First-principles data

As1 Ca1 Hf1 P1 (R3m) by r2SCAN => bulk modulus 83 GPa